Simulation summary

When SSeSnSr in Pmm2, orthorhombic is calculated with r2SCAN with spin–orbit coupling (remark: The undoped crystal's own electrons and holes change the coefficient by 10 μV/K or more up to 10¹⁸ per cm³ at 600 K and up to 10¹⁹ at 900 K, and the second set's often at heavier doping and lower temperature too. Those values hang on the gap, and on giving electrons and holes the same relaxation time. r2SCAN usually makes a gap too narrow. HSE06 gives these bands a gap of 0.47 eV), the intrinsic electron or hole concentration at 300 K is 6.3e+15 per cm³, the intrinsic electron or hole concentration at 600 K is 4.7e+17 per cm³ and the intrinsic electron or hole concentration at 900 K is 2.9e+18 per cm³. When BaMg2Sb2 in P-3m1, trigonal is calculated with HSE06 with spin–orbit coupling, the intrinsic electron or hole concentration at 600 K is 8e+14 per cm³ and the intrinsic electron or hole concentration at 900 K is 6.7e+16 per cm³. When Ca3Al2Si2 in Immm is calculated with HSE06 with spin–orbit coupling, the intrinsic electron or hole concentration at 300 K is 2.9e+21 per cm³, the intrinsic electron or hole concentration at 600 K is 2.9e+21 per cm³ and the intrinsic electron or hole concentration at 900 K is 2.9e+21 per cm³. We ran r2SCAN with spin–orbit coupling on orthorhombic SSn in Pnma, orthorhombic (remark: The undoped crystal's own electrons and holes change the coefficient by 10 μV/K or more up to 10¹⁸ per cm³ at 600 K and up to 10¹⁹ at 900 K, and the second set's often at heavier doping and lower temperature too. Those values hang on the gap, and on giving electrons and holes the same relaxation time. r2SCAN usually makes a gap too narrow. HSE06 gives these bands a gap of 0.66 eV) and found that its intrinsic electron or hole concentration at 300 K is 7.8e+14 per cm³, its intrinsic electron or hole concentration at 600 K is 2.2e+17 per cm³ and its intrinsic electron or hole concentration at 900 K is 2e+18 per cm³. When C7H9N2NaO6 in P-1, triclinic is calculated with r2SCAN with spin–orbit coupling (remark: The undoped crystal's own electrons and holes change the coefficient by 10 μV/K or more up to 10¹⁸ per cm³ at 900 K, and the second set's often at heavier doping and lower temperature too. Those values hang on the gap, and on giving electrons and holes the same relaxation time. r2SCAN usually makes a gap too narrow. HSE06 gives these bands a gap of 2.17 eV; The holes are so heavy that they may hop rather than move in bands, which the calculation assumes), the intrinsic electron or hole concentration at 900 K is 2.6e+17 per cm³. We ran r2SCAN with spin–orbit coupling on AuNaTe in P63/mmc, hexagonal (remark: The undoped crystal's own electrons and holes change the coefficient by 10 μV/K or more up to 10²⁰ per cm³ at 300 K, up to 10²⁰ at 600 K and up to 10²⁰ at 900 K, and the second set's often at heavier doping and lower temperature too. Those values, of which some even have their sign reversed, hang on the overlap, and on giving electrons and holes the same relaxation time. r2SCAN can close a real gap) and found that its intrinsic electron or hole concentration at 300 K is 2.4e+19 per cm³, its intrinsic electron or hole concentration at 600 K is 4e+19 per cm³ and its intrinsic electron or hole concentration at 900 K is 6e+19 per cm³. We ran HSE06 with spin–orbit coupling on Bi2O6PdZn in R3, rhombohedral and found that its intrinsic electron or hole concentration at 900 K is 6.9e+15 per cm³. When FeGeMnTa in F-43m, cubic is calculated with r2SCAN with spin–orbit coupling (remark: The undoped crystal's own electrons and holes change the coefficient by 10 μV/K or more up to 10¹⁸ per cm³ at 600 K and up to 10¹⁹ at 900 K, and the second set's often at heavier doping and lower temperature too. Those values hang on the gap, and on giving electrons and holes the same relaxation time. HSE06 gives these bands a gap of 1.21 eV), the intrinsic electron or hole concentration at 300 K is 7.5e+14 per cm³, the intrinsic electron or hole concentration at 600 K is 8.1e+17 per cm³ and the intrinsic electron or hole concentration at 900 K is 1.5e+19 per cm³. When chalcopyrite As2SnZn is calculated with HSE06 with spin–orbit coupling, the intrinsic electron or hole concentration at 600 K is 6e+15 per cm³ and the intrinsic electron or hole concentration at 900 K is 1.3e+17 per cm³. We ran r2SCAN with spin–orbit coupling on As4Ba2CaIn2 in C2/m, monoclinic (remark: The undoped crystal's own electrons and holes change the coefficient by 10 μV/K or more up to 10¹⁹ per cm³ at 600 K and up to 10¹⁹ at 900 K, and the second set's often at heavier doping and lower temperature too. Those values, of which some even have their sign reversed, hang on the gap, and on giving electrons and holes the same relaxation time. r2SCAN usually makes a gap too narrow. HSE06 gives these bands a gap of 0.76 eV) and found that its intrinsic electron or hole concentration at 300 K is 2e+15 per cm³, its intrinsic electron or hole concentration at 600 K is 6.4e+17 per cm³ and its intrinsic electron or hole concentration at 900 K is 6.1e+18 per cm³. When Mg2N4NbSc in P2/m, monoclinic is calculated with HSE06 with spin–orbit coupling, the intrinsic electron or hole concentration at 600 K is 1.2e+15 per cm³ and the intrinsic electron or hole concentration at 900 K is 8.9e+16 per cm³. We ran r2SCAN with spin–orbit coupling on Pt2Ge3 in Pnma (remark: The undoped crystal's own electrons and holes change the coefficient by 10 μV/K or more up to 10²¹ per cm³ at 300 K, up to 10²¹ at 600 K and up to 10²¹ at 900 K, and the second set's often at heavier doping and lower temperature too. Those values, of which some even have their sign reversed, hang on the overlap, and on giving electrons and holes the same relaxation time) and found that its intrinsic electron or hole concentration at 300 K is 5e+21 per cm³, its intrinsic electron or hole concentration at 600 K is 5e+21 per cm³ and its intrinsic electron or hole concentration at 900 K is 5.1e+21 per cm³.